DFT results

| Compound | Symmetry | Case | measured | Method | Result |
|---|---|---|---|---|---|
| Sr2MgTeO6 | C2/m | Li on Mg's site, in the growth that favours it most | - | r²SCAN with HSE06 band edges | formation energy with Fermi level in mid gap -0.23 eV |
| Li3TlTiS4 | P-43m | Nb on Ti's site | - | r²SCAN+rVV10 with HSE06 band edges | unpaired electrons (charge +1) 0.00; unpaired electrons (charge 0) 1; unpaired electrons (charge -1) 2 |
| Li$_{2}$Ba$_{3}$Zr(PO$_{4}$)$_{4}$ | P$\bar{1}$ | - | - | HSE | calculated least direct gap 5.47 eV |
| C15 LaPt2 | Fd-3m | - | a = 7.776 Å (C15) | HSE06+D3 | lattice constant a 7.675 Å |